Calculations on sulvanite copper niobium sulfide with MACE-MPA-0 (machine-learned potential) yield a volume of the conventional unit cell (8 atoms) of 170.8 Å³. Calculations on MgNi2Sn2 in P-3m1 with r²SCAN yield a unit cell volume of 86.10 Å³ and a number of atoms in the cell of 5. Calculations on ordered Sr$_{1.5}$Ca$_{0.5}$Pt$_{3}$Cu in No. 160 with PBEsol yield a unit cell volume (hexagonal axes, 36 atoms) of 670.6 Å³ and a volume per atom of 18.63 Å³. With PBEsol, we obtain for rock salt aluminum arsenide a unit cell volume (Z = 4) of 145.2 Å³. Calculations on La$_{3}$ScS$_{6}$ in No. 148 with r2SCAN+rVV10 yield a volume of the conventional unit cell (hexagonal axes, 60 atoms) of 1642 Å³. With HSE06, we obtain for RbNaBr$_{2}$ in No. 129 a unit cell volume of 302.1 Å³, a number of formula units Z of 2 and a volume per atom of 37.76 Å³. Calculations on cadmium telluride with PBE+D4 yield a unit cell volume of 276.8 Å³ and a number of atoms in the cell of 8. Calculations on BaAg$_{2}$Sb$_{2}$ in No. 129 with r2SCAN+SOC yield a volume of the unit cell (10 atoms) of 272.9 Å³. Calculations on ordered Hf$_{0.5}$Ti$_{0.5}$MoN in No. 6 with PBEsol yield a conventional cell volume of 74.89 Å³ and a number of atoms in the cell of 6. Calculations on Fe$_{2}$ZnGaAl$_{4}$ in No. 65 with r²SCAN yield a conventional cell volume (32 atoms) of 492.8 Å³. Calculations on In$_{16}$SnSe$_{7}$S$_{16}$ in No. 35 with HSEsol yield a unit cell volume (Z = 2) of 2396 Å³. With GFN1-xTB (tight binding), we obtain for HfTi3C2N2 in I4/mmm a unit cell volume of 161.2 Å³ and a number of formula units Z of 2. Calculations on arsenic pentaselenide in No. 43 with r2SCAN+rVV10 yield a conventional cell volume of 1714 Å³ and a number of atoms in the cell of 56. With PBE, we obtain for Cu4Zn2HfTiSe8 in C2 a volume of the unit cell of 746.7 Å³, a number of formula units Z of 2 and a volume per atom of 23.33 Å³. With PET-OMat-S (machine-learned potential), we obtain for TaPt$_{5}$ in No. 10 a cell volume of 95.07 Å³, a number of formula units Z of 1 and a volume per atom of 15.85 Å³. Calculations on Mg2Co4As3P in Amm2 with HSE06 (remark: doubtful) yield a unit cell volume (20 atoms) of 287.9 Å³. With r2SCAN+U, we obtain for MgCr$_{3}$(SO$_{4}$)$_{6}$ in No. 146 a volume of the conventional unit cell (hexagonal axes, Z = 3) of 1276 Å³ and a volume per atom of 12.51 Å³. With r²SCAN, we obtain for NiSn in No. 191 a volume of the conventional unit cell of 102.3 Å³ and a number of formula units Z of 3. Calculations on Sc$_{2}$Zr$_{2}$O$_{7}$ in No. 227 with SevenNet-l3i5 (machine-learned potential) yield a unit-cell volume of 1095 Å³ and a number of atoms in the cell of 88. With LDA, we obtain for Tl$_{2}$RbAsF$_{6}$ in No. 225 a unit cell volume of 737.0 Å³, a number of formula units Z of 4 and a volume per atom of 18.43 Å³. Calculations on BN in F-43m with HSEsol yield a cell volume of 46.08 Å³ and a number of formula units Z of 4. With PBE, we obtain for TaNBr in Cmmm a unit cell volume (Z = 4) of 209.8 Å³. Calculations on Ta$_{3}$Sn in No. 223 with r²SCAN yield a unit cell volume of 148.4 Å³ and a number of atoms in the cell of 8. With LDA, we obtain for Ta$_{3}$Cr$_{2}$ in No. 139 a unit cell volume (10 atoms) of 146.8 Å³.